Computed values

Compound  Symmetry  System  Method  Remark  Result
Ti4Co2AgIn4  P2/m  ε_biax = +1.2% in the (001) plane  r²SCAN  -  ΔE vs. the undeformed cell 2.604 meV per atom; average in-plane stress (tensile positive) 2.003 GPa
Nb12Ga3Ge  Pmmm  -  r²SCAN  -  density of states at the Fermi level 1.57 per eV per atom
NiAgZn2  P4/mmm  -  r²SCAN  -  site-projected magnetic moment of Ni 0.26 μB
CuAuAl2S4  I-42m  -  r²SCAN shifted to the HSE06 gap  -  calculated E_onset − Eg 0.05 eV; optical absorption edge at 10 μm⁻¹ (direct transitions only) 3.64 eV; coefficient of direct absorption for 589 nm light 0.00 per μm; maximum theoretical PV efficiency for a 0.5-micrometer-thick absorber (direct absorption only) 17.1 %
SrAg2InGa  Imm2  neutral Ag-on-In antisite (AgIn), 25-atom supercell, elemental reference states  GGA-PBEsol  -  formation enthalpy 0.51 eV
RbMnNpS4  P21/m  -  r²SCAN+rVV10  -  magnitude of the Mn quadrupole coupling constant 41.4 MHz; highest pure quadrupole resonance frequency of manganese 11.7 MHz
Ca4IrGa  C2/c  (010) face, terminated by 2 Ca over Ga  r²SCAN  -  tensile surface stress τ averaged over in-plane directions -0.1 N/m
Nb6ZnSn  Cmmm  -  r²SCAN  -  Nb 4d orbital occupancy per atom 4.3; niobium 4d band centre (filled states only, Fermi level at zero) -1.92 eV; Zn 3d orbital occupancy per atom 9.9; zinc 3d band centre (filled states only, Fermi level at zero) -7.10 eV; Sn 5s orbital occupancy per atom 1.2; tin 5s band centre (filled states only, Fermi level at zero) -8.60 eV
CdIn4As4S  R3m  -  r²SCAN+rVV10 shifted to the HSE06 gap  -  calculated E_onset − Eg 0.06 eV; optical absorption edge at 10 μm⁻¹ (direct transitions only) 2.19 eV; coefficient of direct absorption for 589 nm light 8.8 per μm; maximum theoretical PV efficiency for a 0.5-micrometer-thick absorber (direct absorption only) 12.5 %
monoclinic DyNbO4  -  at 300 kelvin  r²SCAN  -  phonon frequency at 50% of cumulative κ_lat (grain size 100 nm) 86 1/cm; phonon frequency at 90% of cumulative κ_lat (grain size 100 nm) 363 1/cm
Ca2(PO4)Cl  Pbcm  -  r²SCAN  -  average on-site IFC (Ca) 114 N/m; average on-site IFC (P) 1020 N/m; average on-site IFC (O) 325 N/m; average on-site IFC (Cl) 66 N/m
ordered Cd2PI0.5Br0.5  I-42m  -  HSE  -  calculated Eg 1.86 eV
Sr6ZrO8  Fm-3m  Na on Sr's site  the study of a defect (r²SCAN, against HSE06's band edges, with one trapped carrier's self-interaction removed)  -  defect formation energy at mid-gap under the most favorable growth conditions -0.31 eV
RbPd2As2  C2/m  -  r²SCAN  -  mass density 5.92 g cm⁻³; decomposition energy ΔEd (compound minus competing phases) -33 meV per atom; cohesive energy (E_coh) 3.48 eV per atom; DOS at the Fermi level 0.27 per eV per atom
Ba2Mg3H10  C2/m  at 600 kelvin  r²SCAN  -  Λ_median of heat-carrying phonons 22 nm; median group speed of heat-conducting phonon modes 2.8 km/s; median τ of heat-carrying phonons 7.8 ps
Cu5Zn2Si  I4/mmm  -  r²SCAN  -  principal component of the electric field gradient at the zinc site -0.08 ×10²¹ V/m²; asymmetry parameter of the electric field gradient at Zn 0.00; magnitude of the Zn quadrupole coupling constant 0.247 MHz; highest pure quadrupole resonance frequency of zinc 0.074 MHz; principal component of the electric field gradient at the silicon site 0.55 ×10²¹ V/m²; asymmetry parameter of the electric field gradient at Si 0.00
Sr2Ag3Zn  Fmmm  substitutional Hf impurity at the Sr site (HfSr) (next to 8 Ag and 4 Zn), 1 of 12 replaced  GGA-PBEsol  -  substitutional energy 1.70 eV
Li2SnTeO6  Pnn2  -  r²SCAN  -  B/G ratio 1.73; compressional wave velocity 6.03 km/s; vt 3.45 km/s; vm 3.83 km/s; characteristic Debye temperature Θ 514 K; lower limit of lattice thermal conductivity 1.5 W m⁻¹ K⁻¹
manganese cordierite Mn2Al4Si5O18  -  -  r²SCAN+U  -  vib. free energy (50 K) 94 meV per atom; vib. free energy (100 K) 92 meV per atom; vib. free energy (200 K) 86 meV per atom; vib. free energy (298 K) 73 meV per atom; vib. free energy (600 K) 4 meV per atom; vib. free energy (1000 K) -139 meV per atom
P63/mmc Be(0001) on Pm-3m SrTiO3(110)  -  -  r²SCAN+rVV10  -  minimum atom–atom distance between film and substrate 1.62 Å; interface dipole potential 1.51 eV
double perovskite Sr2AlTaO6  -  -  GGA-PBEsol  -  calculated Eg 3.65 eV
CuInS2 (110) on top of ZnSiAs2 (110)  -  -  r²SCAN+rVV10  not checked against measurements  VBO (CuInS2 − ZnSiAs2) -0.08 eV; CBO (CuInS2 − ZnSiAs2) -1.06 eV
KSO2Br  Pmmn  -  r²SCAN+rVV10  -  average net Bader charge per K atom 0.89 e; average net Bader charge per S atom 2.31 e; average net Bader charge per Br atom -0.55 e; average net Bader charge per O atom -1.32 e
Sc4FeSb  C2/c  -  r²SCAN  -  magnetic moment per atom 0.14 μ_B/atom
ScVO4  Cmcm  missing O atom (Va_O), Wyckoff site 8f, x = 0, y = 0.24, z = 0.04  r²SCAN with HSE06 band edges  further charges may be stable  ZPL position for electron capture by a center of charge +2 2.37 eV; classical electron capture barrier for charge state +2 0.10 eV
Au3SnSb  P2_1/m  -  r²SCAN+rVV10  -  imaginary part of the interband dielectric function at 0.5 eV 51; imaginary part of the interband dielectric function at 0.75 eV 38; imaginary part of the interband dielectric function at 1 eV 31; imaginary part of the interband dielectric function at 1.25 eV 27; imaginary part of the interband dielectric function at 1.5 eV 27; imaginary part of the interband dielectric function at 2 eV 19
InAl2As3  Cc  substitutional C impurity at the As site (CAs), Wyckoff position 4a (0.13, 0.26, 0.87)  r²SCAN+rVV10 with HSE06 band edges  -  (0/−1) acceptor level above the valence band 0.04 eV; (0/−1) acceptor level below the conduction band 1.99 eV
Bi10Mo3O24  C2  Sn on Bi's site, site 4c at 0.24 0.48 0.81  r²SCAN with HSE06 band edges  -  ZPL position for electron capture by a center of charge 0 2.16 eV; Franck–Condon relaxation energy on electron trapping by the 0 charge state 1.11 eV; mean phonon energy of the q → q − 1 electron-capture transition with q = 0 46 meV; lower limit of the Huang-Rhys parameter for electron capture at q = 0 24.3; classical electron capture barrier for charge state 0 0.25 eV; vertical emission energy for radiative electron capture by the 0 state 1.06 eV
Pb3ZrTi2O9  Cm  missing O atom (VO), Wyckoff 2a (0.12, 0, 0.66), at the chemical potential limit that most favors the defect  r²SCAN with HSE06 band edges  further charges may be stable  formation energy in the +2 charge state with the Fermi level at the valence band maximum -2.37 eV; formation energy in the +1 charge state with the Fermi level at the valence band maximum 0.38 eV; formation energy in the 0 charge state with the Fermi level at the valence band maximum 3.05 eV
LuNbO4  C2/m  -  r²SCAN  -  formation enthalpy -3.34 eV per atom
InAl2P3  Cc  H interstitial (H_i), optimal growth conditions for forming the defect  r²SCAN with HSE06 band edges  -  formation energy with the Fermi level at midgap 1.88 eV
Hf3TiCN3  Pm-3m  -  MACE-MPA-0 (machine-learned potential)  without LO-TO splitting  highest Γ-point phonon frequency 538 1/cm